Calculated properties

[r2SCAN] PuScSn6 (P4/mmm): zz component of the Sc electric-field-gradient tensor in its principal axis system = -0.47 ×10²¹ V/m², Sc-site field-gradient asymmetry parameter = 0.03, Sc quadrupolar coupling constant CQ (absolute value) = 2.50 MHz, highest nuclear quadrupole resonance frequency of scandium = 0.536 MHz
[r2SCAN+rVV10] TiSnTe2 (R-3m): bare plasma frequency ωpl = 4.04 eV, rms band velocity at the Fermi level = 5.38 ×10⁵ m/s, ρ0 × λ = 18.6 ×10⁻¹⁶ Ω m², lowest plasma frequency ωp = 1.41 eV, ħω_p (max) = 4.85 eV, resistivity–mean free path product along the best axis = 13.4 ×10⁻¹⁶ Ω m²